First-principles data

Calculations on Bi2InNi5 [I4/mmm] with r2SCAN yield a volume of the conventional unit cell of 283.4 Å³ and a number of formula units Z of 2. Calculations on GaIn5P3Sb3 [Pmm2] with r2SCAN yield a volume of the conventional unit cell (Z = 1) of 350.3 Å³ and a volume per atom of 29.19 Å³. With r2SCAN, we obtain for Sn2Au7Cs4 [R-3m] a volume of the conventional unit cell (hexagonal axes) of 1234 Å³ and a number of formula units Z of 3. With r2SCAN, we obtain for BaCuGa3 [I4mm] a volume of the conventional unit cell of 212.9 Å³ and a number of formula units Z of 2.